Simulation summary

Compound; Symmetry; System; Theory; Remark; Result
magnesium orthogermanate; Pbam, no. 55; -; MACE-MPA-0+D3(BJ) (machine-learned potential); -; minimum optical phonon frequency ω_min at the Γ point (imaginary modes negative) 87.31 1/cm
Cu2B2SeS3; C2; -; DD-r2SCANH with spin-orbit coupling; -; calculated energy band gap 2.60 eV
O16P4Sb3V; Pm, no. 6; -; HSE; -; largest absolute integrated magnetization in any V atomic sphere 1.50 Bohr magnetons
ScOF; Pnma; S substituting for O, 1 in 16; TM; doubtful: it includes the strain energy of another functional's geometry; substitution energy 4.63 eV